SCAN run on D019 Ti3Sn [#194] finished: calculated E_gap = 0.00 eV
MACE-MPA-0 (machine-learned potential) run on double perovskite Ba2GdSbO6 finished: volume = 15.8 Å³/atom
r²SCAN with HSE06 band edges run on RhSbS3 [#62], cobalt replacing rhodium finished: (0/-) level relative to the valence band maximum = 1.00 eV, (0/-) level's depth below the conduction band minimum = 0.25 eV
DFT-r2SCAN run on Ca3Au4P2 [#12] finished: N(E_F) = 0.17 per eV per atom
DFT-r2SCAN run on Sr2Pt3AuSn4 [P-4m2] finished: plasma frequency = 4.60 eV, Fermi-surface rms average of v_F = 6.89 ×10⁵ m/s, product of resistivity and mean free path = 16.8 ×10⁻¹⁶ Ω m², minimum unscreened plasma frequency = 3.19 eV, maximum plasma frequency = 5.16 eV, product of resistivity and electron mean free path along the most favourable axis = 12.9 ×10⁻¹⁶ Ω m²
DFT-r2SCAN run on TaPd8Zn2 [C2/m] finished: EFG V_zz (Ta) = -2.46 ×10²¹ V/m², asymmetry parameter of the electric field gradient at Ta = 0.78, modulus of the tantalum nuclear quadrupole coupling e²Qq/h = 189 MHz, highest zero-field quadrupole resonance frequency of the Ta nuclei = 37.8 MHz, EFG V_zz (Zn) = -1.85 ×10²¹ V/m², asymmetry parameter of the electric field gradient at Zn = 0.28
r²SCAN+rVV10 run on P-3m1 HfTe2(0001) on Fm-3m NaCl(100) (remark: this method failed a lab check: work of separation) finished: ideal work of separation = 0.207 J m-2
DFT-r2SCAN run on BaNi2Cu [#160] finished: volume = 19.9 Å³/atom
SevenNet-l3i5 (machine-learned potential) run on Mn7Ni3 [#12] (remark: not the ground state; without LO-TO splitting) finished: highest optical phonon frequency at Γ = 302 1/cm
DFT-r2SCAN run on SrZnOS [Cmc21] finished: formation energy per atom = -2.04 eV atom⁻¹
DFT-r2SCAN run on MgPtIn [#216] finished: modulus of elasticity in shear = 24.5 GPa, E-modulus = 67.5 GPa, Poisson's coefficient ν = 0.38, calculated density = 8.79 g cm⁻³, bulk modulus = 92.9 GPa, universal anisotropy index A^U = 0.01
DFT-r2SCAN run on Ba3CuRu2O9 [#11] finished: d_NN(Ru–O) = 1.88 Å, d_NN(Cu–O) = 1.95 Å, d_NN(Ba–O) = 2.76 Å
r²SCAN with HSE06 band edges run on α-FeSi2–CdSe(000-1) interface (remark: this method failed a lab check: a barrier's change between two contacts on one III–V crystal; this method failed a lab check: a barrier's change between two nitrides or other such compounds on Si or Ge) finished: electron injection barrier = 0.46 eV, hole injection barrier = 0.96 eV
r²SCAN+U+rVV10 run on CoSnF4 [#140] finished: formation energy per atom = -2.24 eV atom⁻¹
r²SCAN shifted to the HSE06 gap run on PbCuF5 [#15] finished: static refractive index n(0) = 2.44, optical dielectric constant = 5.96, real refractive index (589 nm) = 2.28, birefringence in the long-wavelength limit = 0.800, birefringence Δn at 589 nm = 0.355, optical absorption edge at 1 μm⁻¹ (direct transitions only) = 1.49 eV
r²SCAN+rVV10 run on Tl2Cu2ZrTe4 [C222], (010) surface, another cut (remark: may be polar) finished: surface energy γ = 0.55 J m-2
DFT-r2SCAN run on skutterudite CeRu4As12 finished: asymmetry parameter of the electric field gradient at As = 0.41, modulus of the arsenic nuclear quadrupole coupling e²Qq/h = 109 MHz, highest zero-field quadrupole resonance frequency of the As nuclei = 55.8 MHz
r²SCAN + spin-orbit coupling run on half-Heusler titanium cobalt antimonide [#216] (remark: The undoped crystal's own electrons and holes change the coefficient by 10 μV/K or more up to 10¹⁸ per cm³ at 900 K, and the second set's often at heavier doping and lower temperature too. Those values hang on the gap, and on giving electrons and holes the same relaxation time. HSE06 gives these bands a gap of 1.40 eV) finished: undoped electrical conductivity over relaxation time at 600 K = 0.00023 ×10¹⁸ per Ω m s, undoped electrical conductivity over relaxation time at 900 K = 0.021 ×10¹⁸ per Ω m s
r²SCAN+rVV10 run on CsK2Na3Cl6 [#12] finished: EFG V_zz (Cs) = -9.35 ×10²¹ V/m², asymmetry parameter of the electric field gradient at Cs = 0.55, modulus of the cesium nuclear quadrupole coupling e²Qq/h = 0.775 MHz, highest zero-field quadrupole resonance frequency of the Cs nuclei = 0.161 MHz, EFG V_zz (K) = -1.48 ×10²¹ V/m², asymmetry parameter of the electric field gradient at K = 0.32
r²SCAN with HSE06 band edges run on In3GaN4 [Cm], N on In's site, site 2a at 0 0 0 (remark: further charges may be stable) finished: (2+/+) level relative to the valence band maximum = 0.98 eV, (2+/+) level's depth below the conduction band minimum = 0.03 eV
DFT-r2SCAN run on ScRhIn4Ga [#123] finished: ρλ along the worst axis = 21.7 ×10⁻¹⁶ Ω m²
DFT-r2SCAN run on MnCo5Ga4 [#123] finished: dω/dP of the highest-frequency phonon = 2.9 cm-1/GPa, Grüneisen parameter γ_i of the highest-wavenumber mode = 1.69, minimum Grüneisen coefficient of vibrational modes with wavenumbers of at least 50 cm-1 = 1.24, bulk modulus B = 175 GPa
DFT (LDA) run on CuPtF6(10-10) surface [#148], d_slab = 5.8 Å finished: total magnetic moment per atom = 0.12 μB/atom
DFT-PBEsol run on Fe4CoGa2 [R-3m] finished: transverse sound velocity v_t of the polycrystalline aggregate = 3.096 km/s, Debye temperature from elastic constants = 456.5 K